{"compound": "Y5Pb3", "space_group": "P63/mcm", "method": "r2SCAN meta-GGA", "work of adhesion on sapphire(0001) (r2SCAN) [J m-2]": 1.66}
{"compound": "Rh3Ir", "space_group": "I4/mmm", "method": "r2SCAN meta-GGA", "work of adhesion on sapphire(0001) (r2SCAN) [J m-2]": 1.47, "excess energy per unit area of the interface with (0001)-oriented sapphire at the r²SCAN level [J m-2]": 2.77, "W_ad/W_coh on α-Al2O3(0001) (r2SCAN)": 0.31}